Calculated properties

[PET-OMat-S (machine-learned potential)] AlCu2Co (C2/m, no. 12): volume of the conventional unit cell = 95.70 Å³, number of atoms in the cell = 8, volume per atom = 11.96 Å³
[BEEF-vdW] SrO2 (C2/c, no. 15): unit-cell volume = 191.3 Å³, number of atoms in the cell = 12
[PW91] Ni2SeO (P4/mmm) (remark: doubtful): conventional cell volume (4 atoms) = 51.88 Å³
[r²SCAN] Mg6FeGe2 (P-62m, no. 189): cell volume V = 169.1 Å³, number of formula units Z = 1, volume per atom = 18.79 Å³
[r²SCAN] LaRu2Zn2C (P4/mmm): cell volume V (6 atoms) = 94.80 Å³, volume per atom = 15.80 Å³
[r²SCAN] ScMnLa2S5 (Cmc2_1, no. 36): cell volume (36 atoms) = 782.6 Å³, volume per atom = 21.74 Å³
[r²SCAN] In8Co (P-62m, no. 189): conventional cell volume = 211.1 Å³, number of atoms in the cell = 9, volume per atom = 23.46 Å³
[r²SCAN] SnScLa2C (P4/mmm, no. 123): volume of the unit cell (Z = 1) = 127.2 Å³
[GGA-PBEsol] ordered Nb0.6Ta0.4N (Cm, no. 8): volume of the unit cell = 212.4 Å³, number of atoms in the cell = 20, volume per atom = 10.62 Å³
[GGA-PBEsol] marcasite-type RuP2 (Pnnm): unit cell volume = 85.69 Å³, number of atoms in the cell = 6
[GGA-PBE] Zr3S (P6_322, no. 182): cell volume V (Z = 2) = 174.1 Å³
[GGA-PBEsol] Ni2La2SrBaO8 (Amm2, no. 38): volume of the conventional unit cell = 364.6 Å³, number of formula units Z = 2
[r²SCAN] LiCl3 (R-3m): unit cell volume (hexagonal axes) = 270.5 Å³, number of atoms in the cell = 12
[r²SCAN] AlGa2Sb3 (I-4m2, no. 119): volume of the unit cell = 349.6 Å³, number of atoms in the cell = 12
[r²SCAN] Mg2Zr (P-3m1): unit cell volume (6 atoms) = 138.0 Å³
[GGA-PBE] NbN (I4_1md, no. 109): volume of the unit cell (Z = 4) = 87.54 Å³